Computed values

TiRu2 (Cmmm); PBEsol; formation energy: -0.26 eV per atom